First-principles data

r²SCAN predicts that Sc2Rh5GaB2 in P4/mbm, no. 127 has an energy of formation of -0.96 eV/atom. PBEsol gives ZnCS3 in R-3c, no. 167 a volume of 16.7 Å³/atom. HSE06 gives K4TeS2 in R-3m, no. 166 a computed band gap of 2.42 eV. r²SCAN+rVV10 predicts that BeB5Se in C2/m, no. 12 has a volume of 9.7 Å³/atom. PBEsol gives GeSiO4 in Cmmm, no. 65 (uniaxial strain ∥ [100]: -1%) a lowest optical phonon at the zone centre (negative if imaginary) of 178.3 cm⁻¹ and a mean electronic relative permittivity of 3.877. r²SCAN+rVV10 predicts that Ba2CdO2F2 in I4/mmm, no. 139 has a net moment of 0.00 μB/atom. GW (G0W0 from LDA) predicts that 2H-SnS2 (-1.5% isotropic strain within the (0001) plane) has a computed smallest direct gap of 2.658 eV. Measurements on unstrained SnS2 (CdI2 type, P-3m1) find a smallest direct gap of 2.88 eV (single crystal, forbidden direct transitions, optical absorption). PET-MAD-S 1.6 (machine-learned potential) predicts that ZnGeN2 in R3m (on the lattice of ZnSiN2) has an elastic constant C44 of 75.92 GPa. HSE06 gives InHTe in P213, no. 198 a computed band gap of 2.97 eV. r²SCAN predicts that Na2MgF4 in Fd-3m, no. 227 has a density of 2.70 g/cm³ and a cohesive energy of 4.32 eV/atom. r²SCAN gives CrRh2Te4 in C2/m, no. 12 a largest atomic moment of 3.55 μB, a magnetisation of 0.00 T, a size of the spin polarisation at Fermi level of 0.0 % and a lead of parallel spins over the best other order of -18 meV per magnetic atom. derived from a calculation of effective masses (r²SCAN on HSE06+D3's structure, without spin-orbit coupling) gives Cd2SeBr2 in P-3m1, no. 164 a mean electron mass within the layers in r2SCAN of 0.24 mₑ. LDA gives NaTlO2 in R-3m, no. 166 a hole mass (harmonic mean over directions) of 1.098 m_e. r²SCAN predicts that Li4AgCl5 in I4/mmm, no. 139 (temperature: 300, carriers: electrons, doping: 19) has a mobility of electrons at 300 K by AMSET along the second-best axis of 16 cm²/(V s), a share of polar phonons in the pure crystal's scattering of electrons at 300 K of 98 %, a rate at which polar phonons scatter electrons in the pure crystal at 300 K of 264.1 per ps, a mobility with 10¹⁹ electrons per cm³ at 300 K by AMSET of 24 cm²/(V s), a conductivity with 10¹⁹ electrons per cm³ at 300 K by AMSET of 39 S/cm and an electrons' deformation potential of 3.6 eV. r²SCAN+rVV10 predicts that Lu2NiSn6 in Cmmm, no. 65 has a density of 8.93 g/cm³, an energy above competing phases of 96 meV/atom, a cohesive energy of 4.22 eV/atom and a states at Fermi level of 0.36 per eV per atom. PBE gives MgZrN2 in I41/amd, no. 141 a bulk modulus of 185 GPa.